Simulation summary

Task: estimate the rev-vdW-DF2 result for orthorhombic ScSeCl [Pmmn, No. 59] (at the lattice parameters of ScSCl).
Answer: VRH shear modulus G 23.38 GPa, E_VRH 60.18 GPa and Poisson's ratio (Voigt–Reuss–Hill average) 0.287

Task: estimate the HSE result for trigonal NaCaLaF₆ [P3, No. 143] (biaxial ε∥ = -3%, (0001) plane).
Answer: calculated minimum direct band gap 9.905 eV

Q: What does WC give for cubic InN (P = 15 GPa)?
A: The calculated VBM–CBM gap is 0.00 eV.
When InN (zincblende, F-43m) at ambient pressure is measured, the band gap is 0.61 eV (direct).

Task: estimate the r²SCAN result for trigonal Nb₄Ta₃Mo₂ [P-3m1, No. 164].
Answer: V/N 17.4 Å^3/atom

Task: estimate the r²SCAN result for tetragonal Sr₂Ir₂GaSi [P4mm, No. 99] (at the lattice parameters of Sr₂Ir₂GaGe).
Answer: mean distance to the closest neighbouring atom 2.698 Å and average of the 4 shortest interatomic distances from the Si site 2.412 Å

Task: estimate the r²SCAN result for cubic AlN [Fm-3m, No. 225] (for T = 300 K).
Answer: cubic-to-harmonic force ratio in percent at classical thermal displacements 10, percentage contribution of four-phonon processes to the scattering of heat-carrying phonons 6 and percent of lattice heat conduction due to interband phonon tunneling 1

Task: estimate the r²SCAN result for Ra2Ca(BO3)2 [C2/m].
Answer: average electron effective mass 0.41 m_e

Task: estimate the GGA-PBEsol result for rhombohedral RaPdCl₆ [R-3m, No. 166] (remark: doubtful).
Answer: average electron effective mass 0.49 m_e

Q: What does GGA-PBEsol give for trigonal SrLaAg₂Ge₂ [P-3m1, No. 164]?
A: The bulk modulus is 59 GPa.

Task: estimate the r²SCAN result for rhombohedral Cu₄Hf₃O₈ [R-3m, No. 166] (spin polarisation off).
Answer: calculated density 7.30 g/cm3 and cohesive energy per atom 6.12 eV atom⁻¹

Task: estimate the r2SCAN0 result for vacancy-ordered double perovskite Cs₂SnI₆ (structure relaxed with r2SCAN+rVV10).
Answer: calculated VBM–CBM gap 1.58 eV

Task: estimate the r²SCAN result for MgNiPdIn [F-43m].
Answer: Drude plasma energy ħΩ_p 7.03 eV, root mean square (RMS) electron velocity on the Fermi surface 7.98 ×10⁵ m/s and ρ0λ product 8.10 ×10⁻¹⁶ Ω m²

Task: estimate the r2SCAN with spin–orbit coupling result for tetragonal LaMnRhSi₂ [I-4m2, No. 119].
Answer: m_orb(Rh) for M ∥ b 0.002 Bohr magnetons

Task: estimate the r2SCAN+rVV10 result for triclinic C₈H₉N₅O₂S [P-1, No. 2].
Answer: energy above hull (E_hull) 288 meV atom⁻¹, cohesive energy per atom 4.72 eV atom⁻¹ and calculated density 1.60 g/cm3

Task: estimate the r²SCAN result for IrGe [Pnma].
Answer: imaginary dielectric function ε2 (interband only) at 0.5 eV 20, imaginary dielectric function ε2 (interband only) at 0.75 eV 13, imaginary dielectric function ε2 (interband only) at 1 eV 10, imaginary dielectric function ε2 (interband only) at 1.25 eV 11, imaginary dielectric function ε2 (interband only) at 1.5 eV 10 and imaginary dielectric function ε2 (interband only) at 2 eV 15

Q: What does HSEsol, of the electrons alone, at long wavelengths give for tetragonal Cu₂ZnTiS₄ [P-42m, No. 111]?
A: The n_max − n_min is 0.309 and the optical refractive index is 2.601.